Computed values

formula  symmetry  method  result
GdNHBr  P6$_3$mc, hexagonal  r2SCAN+rVV10  energy above hull 0.0 meV/atom; cohesive energy 4.75 eV/atom; density 5.99 g/cm³
V$_2$CoPt$_9$  P4/mmm, tetragonal  r2SCAN  energy above hull 4 meV/atom; cohesive energy 5.83 eV/atom; density 18.07 g/cm³; formation energy with spin-orbit coupling -0.386 eV/atom
KPu(AsO$_4$)$_2$  C2/m, monoclinic  r2SCAN  energy above hull 89 meV/atom; cohesive energy 4.61 eV/atom; density 4.17 g/cm³; formation energy with spin-orbit coupling -1.923 eV/atom
NaCa2MnBr8  P2/m  r2SCAN+U+rVV10  energy above hull 71 meV/atom; density 3.69 g/cm³